First-principles data

| Formula | Space group | Method | Result |
|---|---|---|---|
| gallium bismuth oxide GaBiO$_4$ | P3$_1$21, No. 152 | PBE+D3(BJ) | unit cell volume (18 atoms) 282.1 Å³ |
| Ti-Fe-Ni compound Ti$_2$FeNi | Fm$\bar{3}$m, No. 225 | r²SCAN | unit cell volume 213.6 Å³; number of atoms in the cell 16 |
| barium niobium oxide BaNb$_4$O$_6$ | P4/mmm, No. 123 | r²SCAN | unit cell volume (11 atoms) 144.4 Å³ |
| Ba2Zn3Ga4Al | P-4m2 | r²SCAN | unit cell volume (10 atoms) 220.1 Å³ |